r²SCAN+rVV10 run on Na2AuAs (space group Cmcm) finished: low-frequency dielectric constant = 21
r²SCAN+rVV10 run on S6 Sb2 Sn1 Tl2 (space group P-3) finished: low-frequency dielectric constant = 20